Computed values

monoclinic ordered SnS<sub>0.2</sub>Se<sub>0.2</sub>Te<sub>0.6</sub> in Cm, #8; r2SCAN; lowest optical-branch frequency at the BZ center (negative for an imaginary mode) 33.65 cm-1
tetragonal AgRu<sub>2</sub>Ti<sub>3</sub> in P4/mmm, #123; r2SCAN; plasma energy ħω_p 3.79 eV; rms Fermi velocity ⟨v_F²⟩^(1/2) 3.57 ×10⁵ m/s; ρ<sub>0</sub> × λ 13.3 ×10⁻¹⁶ Ω m²; lowest Drude plasma frequency 3.17 eV; ω<sub>p</sub>,max 4.07 eV; resistivity–mean free path product along the best axis 11.6 ×10⁻¹⁶ Ω m²
rhombohedral PuHCl in R-3m, #166; r2SCAN+rVV10; electron effective mass m* 13.00 m_e
TbRh3B2 in P6/mmm; r2SCAN; volume-specific absorption cross-section σ<sub>abs</sub>/V of a small sphere in H₂O (400–700 nm) 18 μm²/μm³; volume-specific absorption cross-section σ<sub>abs</sub>/V of a small sphere in H₂O (700–1350 nm) 3.7 μm²/μm³
TlAsTeO6 in Imma; r2SCAN (remark: with most of the surface rearranged); flatness of the Wulff construction 1.13; dominant facet family's share of the equilibrium crystal shape (ECS) area 24 %; weighted surface energy of the Wulff shape 0.78 J m-2; energy of formation for a particle 5 nanometres in size -1.038 eV atom⁻¹; particle sphericity from the Wulff construction 0.94
monoclinic Ca<sub>4</sub>NaF<sub>10</sub> in C2/m, #12; HSE06; largest sphere-integrated F moment magnitude 0.47 μB
iridarsenite (iridium diarsenide); r2SCAN; root-mean-square displacement of Ir along one axis at 298 K 0.050 Å; root-mean-square displacement of As along one axis at 298 K 0.057 Å
tetragonal Ag<sub>3</sub>NiSc<sub>4</sub> in P4/mmm, #123; r2SCAN; interband contribution to ε<sub>2</sub> at 3 eV 9.2; interband contribution to ε<sub>2</sub> at 5 eV 6.2